lithium barium uranium sulfide Li2BaU2S7 (space group I4/mmm) by r2SCAN → convex hull distance ΔE_hull 41 meV/atom, cohesive energy per atom 4.79 eV atom⁻¹, ρ 4.88 g/cc, E_form (SOC) -1.738 eV atom⁻¹
copper platinum chloride CuPtCl4 (space group C2/c) by r2SCAN+rVV10 → convex hull distance ΔE_hull 60 meV/atom, cohesive energy per atom 3.23 eV atom⁻¹, ρ 4.79 g/cc, E_form (SOC) -0.644 eV atom⁻¹
potassium lanthanum scandium telluride K3La2ScTe6 (space group C2/m) by r2SCAN+rVV10 → convex hull distance ΔE_hull 19 meV/atom, cohesive energy per atom 4.18 eV atom⁻¹, ρ 4.60 g/cc, E_form (SOC) -1.633 eV atom⁻¹
C15H22O3 (space group P1) by r2SCAN+rVV10 → convex hull distance ΔE_hull 113 meV/atom, cohesive energy per atom 4.65 eV atom⁻¹, ρ 1.27 g/cc
C24H28N2O6 (space group P-1) by r2SCAN+rVV10 → convex hull distance ΔE_hull 159 meV/atom, cohesive energy per atom 4.88 eV atom⁻¹, ρ 1.41 g/cc
C14H10O4N2 (space group P-1) by r2SCAN+rVV10 → convex hull distance ΔE_hull 247 meV/atom, cohesive energy per atom 5.31 eV atom⁻¹, ρ 1.62 g/cc
C10H8N2S2 (space group C2221) by r2SCAN+rVV10 → convex hull distance ΔE_hull 246 meV/atom, cohesive energy per atom 5.02 eV atom⁻¹, ρ 1.55 g/cc
CeCu2GdO2Se2 (space group P4mm) by r2SCAN → convex hull distance ΔE_hull 27 meV/atom, cohesive energy per atom 5.47 eV atom⁻¹, ρ 7.42 g/cc
BaCs2O6P2 (space group R-3m) by r2SCAN → convex hull distance ΔE_hull 10 meV/atom, cohesive energy per atom 5.09 eV atom⁻¹, ρ 4.41 g/cc
AsI3N2Sr6 (space group C2/m) by r2SCAN+rVV10 → convex hull distance ΔE_hull 29 meV/atom, cohesive energy per atom 3.83 eV atom⁻¹, ρ 4.76 g/cc, E_form (SOC) -1.433 eV atom⁻¹
platinum tin selenide Pt2SnSe6 (space group C2/m) by r2SCAN+rVV10 → convex hull distance ΔE_hull 1 meV/atom, cohesive energy per atom 4.01 eV atom⁻¹, ρ 7.73 g/cc, E_form (SOC) -0.455 eV atom⁻¹
titanium(III) phosphate (space group C2/c) by r2SCAN+U → convex hull distance ΔE_hull 49 meV/atom, ρ 3.20 g/cc
C7H5N3S2 (space group P21/c) by r2SCAN+rVV10 → convex hull distance ΔE_hull 249 meV/atom, cohesive energy per atom 4.99 eV atom⁻¹, ρ 1.64 g/cc
C25H30Cl2FeN6O8 (space group P1) by r2SCAN+rVV10 → convex hull distance ΔE_hull 431 meV/atom, cohesive energy per atom 4.58 eV atom⁻¹, ρ 1.62 g/cc
sodium protactinium bromide NaPaBr4 (space group C2/m) by r2SCAN+rVV10 → convex hull distance ΔE_hull 68 meV/atom, cohesive energy per atom 3.94 eV atom⁻¹, ρ 5.01 g/cc, E_form (SOC) -1.609 eV atom⁻¹
iridium tin sulfide IrSn3S (space group C2/c) by r2SCAN → convex hull distance ΔE_hull 15 meV/atom, cohesive energy per atom 4.33 eV atom⁻¹, ρ 8.09 g/cc, E_form (SOC) -0.351 eV atom⁻¹